First-principles data

When In2 Mg5 Sc1 (Amm2, no. 38) is calculated with r²SCAN, the distance to the convex hull is 38 meV per atom, the crystal binding energy relative to isolated atoms is 2.35 eV atom⁻¹, the DOS at the Fermi level is 0.42 per eV per atom, the band value of the electronic specific heat coefficient is 7.92 mJ/(mol K²) and the ρ is 3.72 g/cm^3.
We ran r2SCAN+U on holmium chromite (HoCrO3) (Pnma, no. 62) and found that its heat capacity at constant volume (50 K) is 13.0 J/(mol K), its heat capacity at constant volume (100 K) is 34.5 J/(mol K), its heat capacity at constant volume (200 K) is 73.0 J/(mol K), its heat capacity at constant volume (298 K) is 94.5 J/(mol K), its heat capacity at constant volume (600 K) is 115.5 J/(mol K) and its heat capacity at constant volume (1000 K) is 121.0 J/(mol K).
We ran r²SCAN on As2 Sc3 Te1 (P6₃/mmc, no. 194) and found that its distance to the convex hull is 0.0 meV per atom, its crystal binding energy relative to isolated atoms is 4.92 eV atom⁻¹, its DOS at the Fermi level is 0.30 per eV per atom, its band value of the electronic specific heat coefficient is 4.20 mJ/(mol K²), its ρ is 5.18 g/cm^3 and its ΔH_f (incl. SOC) is -1.573 eV atom⁻¹.
We ran r²SCAN on Al1 Ca1 Ga1 Ir1 (C2/m, no. 12) and found that its distance to the convex hull is 64 meV per atom, its crystal binding energy relative to isolated atoms is 4.63 eV atom⁻¹, its DOS at the Fermi level is 0.47 per eV per atom, its band value of the electronic specific heat coefficient is 4.40 mJ/(mol K²), its ρ is 6.94 g/cm^3 and its ΔH_f (incl. SOC) is -0.713 eV atom⁻¹.
When Ba1 Cu4 Sb2 (R3̄m, no. 166) is calculated with r²SCAN, the distance to the convex hull is 88 meV per atom, the crystal binding energy relative to isolated atoms is 3.55 eV atom⁻¹, the DOS at the Fermi level is 0.34 per eV per atom, the band value of the electronic specific heat coefficient is 5.60 mJ/(mol K²), the ρ is 7.34 g/cm^3 and the ΔH_f (incl. SOC) is -0.303 eV atom⁻¹.
We ran r²SCAN on Nb5 O9 (P1̄, no. 2) and found that its distance to the convex hull is 78 meV per atom, its crystal binding energy relative to isolated atoms is 6.76 eV atom⁻¹, its DOS at the Fermi level is 0.18 per eV per atom, its band value of the electronic specific heat coefficient is 5.9 mJ/(mol K²) and its ρ is 6.09 g/cm^3.
When B1 H1 Na2 O3 (Pnma, no. 62) is calculated with r²SCAN, the vibrational entropy S_vib at T = 50 K is 7.7 J/(mol K), the vibrational entropy S_vib at T = 100 K is 32.2 J/(mol K), the vibrational entropy S_vib at T = 200 K is 82.6 J/(mol K), the vibrational entropy S_vib at T = 298 K is 122.5 J/(mol K), the vibrational entropy S_vib at T = 600 K is 210.0 J/(mol K) and the vibrational entropy S_vib at T = 1000 K is 286.3 J/(mol K).
We ran r²SCAN on half-Heusler TiPtGe and found that its average linear thermal expansion coefficient at room temperature is 6.888 10⁻⁶/K, its heat-capacity-weighted average of the mode Grüneisen parameters at room temperature is 1.593, its C_p(300 K) is 69.90 J/(mol K) and its third-law entropy at 298.15 K is 90.66 J/(mol K).
When As1 Bi1 Ca1 Mg2 (P3m1, no. 156) is calculated with PET-OMAD-S (machine-learned potential), the third-law entropy at 298.15 K is 181.55 J/(mol K).
We ran r2SCAN, quasi-harmonic to first order, at constant pressure, with the electrons' part, if any on Mo3 Rh1 Ta4 (Pmmm, no. 47) and found that its heat capacity at constant pressure at room temperature (r2SCAN) is 192.8 J/(mol K).
When As1 B1 Ta4 (P4/mcc, no. 124) is calculated with r²SCAN, the distance to the convex hull is 105 meV per atom, the crystal binding energy relative to isolated atoms is 7.31 eV atom⁻¹, the DOS at the Fermi level is 0.34 per eV per atom, the band value of the electronic specific heat coefficient is 4.86 mJ/(mol K²), the ρ is 14.82 g/cm^3 and the ΔH_f (incl. SOC) is -0.505 eV atom⁻¹.
We ran PBEsol+DMFT on Hf1 Ni1 O6 Sr2 (P4/mmm, no. 123) (-2.25% biaxial strain in the (110) plane) and found that its electronic heat capacity coefficient is 3.61 mJ/(mol K²).
When YSc2In9 (P4/mmm) is calculated with r²SCAN, the distance to the convex hull is 2 meV per atom, the crystal binding energy relative to isolated atoms is 3.25 eV atom⁻¹, the DOS at the Fermi level is 0.48 per eV per atom, the band value of the electronic specific heat coefficient is 13.7 mJ/(mol K²) and the ρ is 7.19 g/cm^3.
When GeAsTeSe glass (atomic ratio Ge:As:Te:Se = 21:18:47:14) is calculated with r2SCAN+rVV10 (remark: a learned potential made the glass), the vibrational entropy at room temperature is 5.39 k_B per atom and the ZPE is 22.8 meV per atom.
We ran r2SCAN+U, quasi-harmonic to first order, at constant pressure, with the electrons' part, if any on double perovskite Tb₂NiMnO₆ and found that its heat capacity at constant pressure at room temperature (r2SCAN+U) is 196 J/(mol K).
When Au3 Cd5 (I4/mcm, no. 140) is calculated with r²SCAN, the distance to the convex hull is 0.0 meV per atom, the crystal binding energy relative to isolated atoms is 2.16 eV atom⁻¹, the DOS at the Fermi level is 0.15 per eV per atom, the band value of the electronic specific heat coefficient is 2.88 mJ/(mol K²), the ρ is 12.1 g/cm^3 and the ΔH_f (incl. SOC) is -0.211 eV atom⁻¹.
When Hf2 Pt4 Sb4 Ti1 (I4̄2m, no. 121) is calculated with r²SCAN, the vibrational entropy S_vib at T = 50 K is 46 J/(mol K), the vibrational entropy S_vib at T = 100 K is 147 J/(mol K), the vibrational entropy S_vib at T = 200 K is 304 J/(mol K), the vibrational entropy S_vib at T = 298 K is 406 J/(mol K), the vibrational entropy S_vib at T = 600 K is 593 J/(mol K) and the vibrational entropy S_vib at T = 1000 K is 732 J/(mol K).
We ran r²SCAN on Nb1 O6 Sr2 Zr1 (P4/mmm, no. 123) and found that its distance to the convex hull is 47 meV per atom, its crystal binding energy relative to isolated atoms is 6.57 eV atom⁻¹, its DOS at the Fermi level is 0.13 per eV per atom, its band value of the electronic specific heat coefficient is 3.2 mJ/(mol K²) and its ρ is 5.50 g/cm^3.
When Ti2CoZn (P4/mmm) is calculated with PBEsol+DMFT, the electronic heat capacity coefficient is 11.084 mJ/(mol K²).
We ran r2SCAN+rVV10 on Al2BiAs (I-42d) and found that its vibrational entropy S_vib at T = 50 K is 19.2 J/(mol K), its vibrational entropy S_vib at T = 100 K is 47.6 J/(mol K), its vibrational entropy S_vib at T = 200 K is 94.8 J/(mol K), its vibrational entropy S_vib at T = 298 K is 129.2 J/(mol K), its vibrational entropy S_vib at T = 600 K is 195.2 J/(mol K) and its vibrational entropy S_vib at T = 1000 K is 245.2 J/(mol K).
When C2 Mn1 O6 Zn1 (R3̄, no. 148) is calculated with r2SCAN+U, the heat capacity at constant volume (50 K) is 22 J/(mol K), the heat capacity at constant volume (100 K) is 71 J/(mol K), the heat capacity at constant volume (200 K) is 126 J/(mol K), the heat capacity at constant volume (298 K) is 156 J/(mol K), the heat capacity at constant volume (600 K) is 206 J/(mol K) and the heat capacity at constant volume (1000 K) is 230 J/(mol K).
When F4 K1 O1 V1 (P2₁/c, no. 14) is calculated with r²SCAN, the vibrational entropy S_vib at T = 50 K is 23.1 J/(mol K), the vibrational entropy S_vib at T = 100 K is 64.4 J/(mol K), the vibrational entropy S_vib at T = 200 K is 133.7 J/(mol K), the vibrational entropy S_vib at T = 298 K is 185.5 J/(mol K), the vibrational entropy S_vib at T = 600 K is 293.3 J/(mol K) and the vibrational entropy S_vib at T = 1000 K is 378.7 J/(mol K).
We ran PBEsol+DMFT on Hf1 Nb1 S6 Sn1 (P3̄1c, no. 163) and found that its electronic heat capacity coefficient is 4.995 mJ/(mol K²).
When Na4Mn3NbS8 (R-3m) is calculated with r²SCAN, the distance to the convex hull is 29 meV per atom, the crystal binding energy relative to isolated atoms is 3.95 eV atom⁻¹, the DOS at the Fermi level is 0.37 per eV per atom, the band value of the electronic specific heat coefficient is 13.8 mJ/(mol K²) and the ρ is 3.29 g/cm^3.
When Cr1 Hf1 N4 Ti3 (Cm, no. 8) is calculated with PBEsol+DMFT, the electronic heat capacity coefficient is 16.605 mJ/(mol K²).
When Y2ScZn3 (P-3m1) is calculated with r²SCAN, the distance to the convex hull is 15 meV per atom, the crystal binding energy relative to isolated atoms is 3.16 eV atom⁻¹, the DOS at the Fermi level is 0.82 per eV per atom, the band value of the electronic specific heat coefficient is 11.64 mJ/(mol K²) and the ρ is 5.45 g/cm^3.
When SrPd2P2 (I4/mmm) is calculated with r²SCAN, the heat capacity at constant volume (50 K) is 43.5 J/(mol K), the heat capacity at constant volume (100 K) is 81.5 J/(mol K), the heat capacity at constant volume (200 K) is 109.0 J/(mol K), the heat capacity at constant volume (298 K) is 117.0 J/(mol K), the heat capacity at constant volume (600 K) is 122.5 J/(mol K) and the heat capacity at constant volume (1000 K) is 124.0 J/(mol K).
When La4RuCl5 (C2/m) is calculated with r2SCAN+rVV10, the distance to the convex hull is 44 meV per atom, the crystal binding energy relative to isolated atoms is 5.03 eV atom⁻¹, the DOS at the Fermi level is 0.21 per eV per atom, the band value of the electronic specific heat coefficient is 4.9 mJ/(mol K²) and the ρ is 4.75 g/cm^3.
We ran r²SCAN on LaRhAu2 (I4/mmm) and found that its distance to the convex hull is 87 meV per atom, its crystal binding energy relative to isolated atoms is 4.67 eV atom⁻¹, its DOS at the Fermi level is 0.20 per eV per atom, its band value of the electronic specific heat coefficient is 1.88 mJ/(mol K²), its ρ is 13.33 g/cm^3 and its ΔH_f (incl. SOC) is -0.623 eV atom⁻¹.
We ran r²SCAN on PrMn6Sn6 (Immm) and found that its distance to the convex hull is 14 meV per atom, its DOS at the Fermi level is 0.61 per eV per atom, its band value of the electronic specific heat coefficient is 18.7 mJ/(mol K²), its ρ is 7.53 g/cm^3, its net moment of the non-4f electrons is 2.27 μB per formula unit and its ΔH_f (incl. SOC) is -0.190 eV atom⁻¹.
When a (100) film of Co1 Ir2 Zn1 (about 9 Å thick) is calculated with PBEsol+DMFT, the electronic heat capacity coefficient is 21.264 mJ/(mol K²).
We ran r²SCAN on HfNbMoIr (F-43m) and found that its distance to the convex hull is 42 meV per atom, its crystal binding energy relative to isolated atoms is 6.94 eV atom⁻¹, its DOS at the Fermi level is 0.26 per eV per atom, its band value of the electronic specific heat coefficient is 2.44 mJ/(mol K²), its ρ is 13.78 g/cm^3 and its ΔH_f (incl. SOC) is -0.561 eV atom⁻¹.